Cr₂AlN (P6₃/mmc) was studied in r2SCAN+rVV10, where its conventional cell volume (Z = 2) equals 91.86 Å³ and its volume per atom equals 11.48 Å³.
Within MACE-MPA-0 (machine-learned potential), hexagonal tungsten mononitride (P6̄m2) is found to have a conventional cell volume of 19.68 Å³, a number of formula units Z of 1 and a volume per atom of 9.838 Å³.
Within PBEsol, GaAl₃N₂SbAs (Cm) is found to have a conventional cell volume of 273.7 Å³ and a number of formula units Z of 2.
Within MACE-MPA-0 (machine-learned potential), KScZr₂O₆ (Amm2) is found to have a conventional cell volume of 295.2 Å³ and a number of formula units Z of 2.